Calculated properties

Q: What does HSE06 give for AgIn5 in P4/mmm?
A: The bulk modulus is 43 GPa.

Q: What does r2SCAN give for Ag2Zn2TeO6 in C2/m?
A: The bulk modulus is 77 GPa.

Task: estimate the r2SCAN result for Sr2AgZn4Ga3 in P-4m2.
Answer: bulk modulus 60 GPa

Q: What does revPBE+D3 give for skutterudite cobalt triarsenide?
A: The bulk modulus is 130 GPa.
Measurements on it find a bulk modulus of 101 GPa (skutterudite).

Task: estimate the MACE-MPA-0 (machine-learned potential) result for TiNiCo4 in F-43m.
Answer: bulk modulus 209 GPa

Task: estimate the r2SCAN result for SrCa3Cu in P21/m.
Answer: bulk modulus 16 GPa

Q: What does r²SCAN+D4 give for Y2SCl2 in R-3m?
A: The bulk modulus is 31 GPa.

Task: estimate the r2SCAN result for Hf3V8W in P3m1.
Answer: bulk modulus 174 GPa